DFT results

When beta-lithium aluminide (space group Fd-3m) (-3% strain applied along the [111] axis) is calculated with PBE+D4, the electronic DOS in a window of about ±0.2 eV centered on the Fermi energy is 0.169 states/eV per atom, the mean Fermi velocity ⟨v_F⟩ is 5.660 10⁵ m/s, the strain-induced change in total energy is 5.667 meV atom⁻¹ and the stress along the uniaxial loading direction (positive for tension) is -4.320 GPa. We ran PBEsol on hexagonal BaPtSb (space group P-6m2) and found that its electronic DOS in a window of about ±0.2 eV centered on the Fermi energy is 0.660 states/eV per atom. We ran r2SCAN on AlB2-type HfB2 (space group P6/mmm) (-1.6% uniaxial strain along [0001]) and found that its electronic DOS in a window of about ±0.2 eV centered on the Fermi energy is 0.100 states/eV per atom, its ħω_p (directional average) is 4.794 eV, its Drude plasma frequency for light polarized in the basal plane is 4.901 eV, its c-axis Drude plasma frequency is 4.572 eV, its mean ρ_0 × λ over crystal directions is 22.13 10⁻¹⁶ Ω m² and its ρλ perpendicular to the c-axis is 21.03 10⁻¹⁶ Ω m². When trigonal C2NTa6(11-20) (space group P312) (slab thickness = 10.8 Å) is calculated with r2SCAN, the electronic DOS in a window of about ±0.2 eV centered on the Fermi energy is 0.505 states/eV per atom. When tetragonal Ga3Ta (space group I4/mmm) (-1.2% (001) biaxial strain) is calculated with r2SCAN, the electronic DOS in a window of about ±0.2 eV centered on the Fermi energy is 0.153 states/eV per atom, the mean Fermi velocity ⟨v_F⟩ is 4.014 10⁵ m/s, the Drude plasma frequency for light polarized in the basal plane is 2.497 eV, the c-axis Drude plasma frequency is 2.641 eV, the ρλ perpendicular to the c-axis is 47.56 10⁻¹⁶ Ω m² and the strain-induced change in total energy is 4.988 meV atom⁻¹. When antiperovskite CInSc3 is calculated with r2SCAN (remark: doubtful), the electronic DOS in a window of about ±0.2 eV centered on the Fermi energy is 0.104 states/eV per atom. When cubic LaZn (space group Pm-3m) is calculated with WC, the electronic DOS in a window of about ±0.2 eV centered on the Fermi energy is 0.957 states/eV per atom and the mean Fermi velocity ⟨v_F⟩ is 4.637 10⁵ m/s. We ran PBE on monoclinic Ge3Pt4Si (space group Pm) (-1% (100) biaxial strain) and found that its electronic DOS in a window of about ±0.2 eV centered on the Fermi energy is 0.234 states/eV per atom. We ran PBEsol on cubic NbRu2Ta (space group Fm-3m) and found that its electronic DOS in a window of about ±0.2 eV centered on the Fermi energy is 1.565 states/eV per atom and its mean Fermi velocity ⟨v_F⟩ is 3.010 10⁵ m/s. We ran PBEsol on orthorhombic AgO4Pt2Sb (space group Immm) and found that its electronic DOS in a window of about ±0.2 eV centered on the Fermi energy is 0.822 states/eV per atom. When hexagonal Cu3Sn (space group P-6m2) is calculated with RPBE, the electronic DOS in a window of about ±0.2 eV centered on the Fermi energy is 0.414 states/eV per atom. We ran PBEsol on tetragonal Mo3W (space group P4/mmm) and found that its electronic DOS in a window of about ±0.2 eV centered on the Fermi energy is 0.570 states/eV per atom, its mean Fermi velocity ⟨v_F⟩ is 6.071 10⁵ m/s, its ħω_p (directional average) is 8.262 eV, its Drude plasma frequency for light polarized in the basal plane is 8.254 eV, its c-axis Drude plasma frequency is 8.278 eV and its mean ρ_0 × λ over crystal directions is 6.443 10⁻¹⁶ Ω m².